* Mg6SnSiNF in F-43m, cubic, uniaxial strain ε = -0.8% along [111]: PBEsol energy relative to the unstrained cell 0.368 meV/atom, uniaxial stress, positive in tension -0.854 GPa
* VS2 in R-3m, rhombohedral: r²SCAN+rVV10 nearest neighbours (V–S) 2.35 Å